Computed values

[r²SCAN] Y3TaO7 (space group P-1), at 300 K: κ_lat (a axis) = 2.9 W m⁻¹ K⁻¹, lattice thermal conductivity along the b axis = 2.7 W m⁻¹ K⁻¹, c-axis phonon thermal conductivity kph = 3.2 W m⁻¹ K⁻¹
[PBEsol] CuAl (space group Pm-3m), +0.8% biaxial strain in the (001) plane (remark: doubtful: the k-mesh, or the interpolation on it, may be too coarse; without LO-TO splitting): top zone-centre optical mode = 260 cm⁻¹